{"compound": "SnGe₂O₆", "space_group": "C2/c, No. 15", "system": "missing O atom", "method": "the study of a defect in DD-RSH-CAM (with r2SCAN's lattice and size correction)", "deepest defect level from the nearest band edge (DD-RSH-CAM) [eV]": 2.38, "DD-RSH-CAM donor ionisation energy E_CBM − ED of the anion vacancy [eV]": 2.38}